Pt (space group Fm-3m)
functional: PBEsol
volume of the conventional unit cell: 60.17 Å³
number of atoms in the cell: 4

cubic Laves phase Co₂Ta
functional: mBEEF
volume of the conventional unit cell (Z = 8): 300.7 Å³
volume per atom: 12.53 Å³

RhNi₂Ba₂ (space group R3̄m)
functional: r²SCAN+rVV10
volume of the conventional unit cell (hexagonal axes, 15 atoms): 423.2 Å³

Ga2AsSb (space group Pmm2)
functional: PET-MAD-S 1.6 (machine-learned potential)
volume of the conventional unit cell: 309.2 Å³
number of atoms in the cell: 12
volume per atom: 25.76 Å³

La6Ga11TaO28 (space group C2)
functional: r²SCAN
volume of the conventional unit cell: 1208 Å³
number of formula units Z: 2

Fe2InO (space group I41/amd)
functional: BEEF-vdW
remark: not the ground state
volume of the conventional unit cell: 273.2 Å³
number of formula units Z: 4

InAuTe₄ (space group C2/m)
functional: HSEsol+SOC
volume of the conventional unit cell (Z = 2): 336.6 Å³

SrNi4As2 (space group R-3m)
functional: r²SCAN+rVV10
volume of the conventional unit cell (hexagonal axes): 321.5 Å³
number of atoms in the cell: 21
volume per atom: 15.31 Å³

ZnAu₂GeTe₄ (space group I4̄)
functional: r²SCAN
volume of the conventional unit cell: 478.5 Å³
number of atoms in the cell: 16

HgCdMg₂S₂Se₂ (space group Pmm2)
functional: r²SCAN
volume of the conventional unit cell: 206.8 Å³
number of atoms in the cell: 8

AlInSe₂ (space group C2/c)
functional: PBEsol
volume of the conventional unit cell: 399.1 Å³
number of formula units Z: 4

HgMg₂O₃ (space group Pmmm)
functional: PET-OMAD-S (machine-learned potential)
volume of the conventional unit cell: 135.7 Å³
number of formula units Z: 2